compound	space group	functional	density of states at the Fermi energy [per eV per atom]
Co$_{6}$Ge$_{2}$C	P4/mmm, No. 123	r²SCAN	0.45
Ca$_{2}$Ag$_{3}$Zn	Fmmm, No. 69	r²SCAN	0.48